Ni2(AsO4)F [#58] / r2SCAN+U / unit cell volume 409.3 Å³ / number of formula units Z 4
CuGe2O5(OH) [#31] / r2SCAN+rVV10 / unit cell volume (20 atoms) 172.2 Å³
BaSn2I6 [#162] / r2SCAN+rVV10 / unit cell volume (9 atoms) 411.3 Å³ / volume per atom 45.70 Å³
Mg2SnO4 [P4122] / DFT-r2SCAN / unit cell volume (Z = 4) 322.6 Å³